Calculated properties

| formula | symmetry | theory | result |
|---|---|---|---|
| Ga8Ti7OsO28 | P1 | HSE06 | unit cell volume (Z = 1) 555.3 Å³ |
| KNaMg2H6 | R32 | r2SCAN | volume of the conventional unit cell (hexagonal axes, 30 atoms) 359.1 Å³ |